DFT results

r2SCAN, harmonic predicts that rhombohedral NiZnLa$_{2}$O$_{6}$ (R$\bar{3}$) has an upper limit of the r2SCAN phonon spectrum of 675 cm⁻¹, a r2SCAN frequency of the softest cell-doubling mode (imaginary shown as negative) of 69 cm⁻¹, a high-to-low edge ratio of the lowest-lying vibrational band gap at the r2SCAN level (1 if no gap opens) of 1.03 and a volumetric heat capacity at 298 K in the harmonic approximation (r2SCAN) of 2.894 MJ/(m³·K).
r2SCAN, harmonic gives orthorhombic Hf$_{7}$B$_{4}$C$_{4}$ (Immm) an upper limit of the r2SCAN phonon spectrum of 724 cm⁻¹, a r2SCAN frequency of the softest cell-doubling mode (imaginary shown as negative) of 35 cm⁻¹, a high-to-low edge ratio of the lowest-lying vibrational band gap at the r2SCAN level (1 if no gap opens) of 1.73 and a volumetric heat capacity at 298 K in the harmonic approximation (r2SCAN) of 2.514 MJ/(m³·K).